Computed values

| Formula | Method | Crystal density [g/cm3] | DOS at the Fermi level [per eV per atom] |
|---|---|---|---|
| hollandite KCr$_4$O$_8$ | PBEsol | 4.54 | 0.28 |